crystal	space group	theory	result
orthorhombic VCr3Mn4	Pmmm, orthorhombic	r2SCAN meta-GGA	nearest neighbours (V–Mn) 2.60 Å; nearest neighbours (Cr–Mn) 2.61 Å
rhombohedral Ag3Ti3S8	R-3m, rhombohedral	r2SCAN meta-GGA	nearest neighbours (Ti–S) 2.42 Å; nearest neighbours (Ag–S) 2.47 Å
tetragonal Ni2MnGe	P4/mmm, tetragonal	r2SCAN meta-GGA	nearest neighbours (Ni–Ge) 2.54 Å; nearest neighbours (Ni–Mn) 2.54 Å
SrHg2	Imma	r2SCAN meta-GGA	nearest neighbours (Hg–Hg) 2.90 Å; nearest neighbours (Sr–Hg) 3.47 Å